r²SCAN predicts that V6Mg2Cu8BaO26 (space group Pm) has a NV (300 K) of 7.6e+19 per cm³, a separation of the two highest valence bands in the VBM spin channel of 0.17 eV and an energy distance to the opposite-spin VBM of 0.11 eV.
r²SCAN gives Na3Ba2NpO6 (space group C2/m) a NV (300 K) of 7.6e+20 per cm³, a separation of the two highest valence bands in the VBM spin channel of 0.53 eV and an energy distance to the opposite-spin VBM of 2.05 eV.
r2SCAN+U predicts that CeOF (space group P4/nmm) has a NV (300 K) of 9.7e+20 per cm³ and a separation of the two highest valence bands in the VBM spin channel of 0.01 eV.